## Na2MgRhO4 (sodium magnesium rhodium oxide) (No. 10)
r2SCAN meta-GGA results
Rh 4d contribution to N(EF) in states per eV per Rh atom: 1.74
O 2p contribution to N(EF) in states per eV per O atom: 0.37

## BaAgIn2 intermetallic (No. 166)
r2SCAN meta-GGA results
Ba 5d contribution to N(EF) in states per eV per Ba atom: 0.66
Ag 4d contribution to N(EF) in states per eV per Ag atom: 0.069
In 5s contribution to N(EF) in states per eV per In atom: 0.061
In 5p contribution to N(EF) in states per eV per In atom: 0.73

## Ti6GaSn intermetallic (No. 200)
r2SCAN meta-GGA results
Ti 3d contribution to N(EF) in states per eV per Ti atom: 0.94
Ga 4s contribution to N(EF) in states per eV per Ga atom: 0.015
Ga 4p contribution to N(EF) in states per eV per Ga atom: 0.26
Sn 5s contribution to N(EF) in states per eV per Sn atom: 0.018
Sn 5p contribution to N(EF) in states per eV per Sn atom: 0.18

## Pd6CuAl5 (Immm)
r2SCAN meta-GGA results
Pd 4d contribution to N(EF) in states per eV per Pd atom: 0.23
Cu 3d contribution to N(EF) in states per eV per Cu atom: 0.12
Al 3p contribution to N(EF) in states per eV per Al atom: 0.35

## TaVC (tantalum vanadium carbide) (No. 156)
r2SCAN meta-GGA results
Ta 5d contribution to N(EF) in states per eV per Ta atom: 0.28
V 3d contribution to N(EF) in states per eV per V atom: 0.57
C 2p contribution to N(EF) in states per eV per C atom: 0.021